EAM (force field) gives NiAu₈ (#139) a unit cell volume (18 atoms) of 294.7 Å³.
PET-MAD-S 1.6+D3(BJ) (machine-learned potential) gives BaLuCuS₂Te (#63) a unit cell volume of 616.7 Å³, a number of formula units Z of 4 and a volume per atom of 25.70 Å³.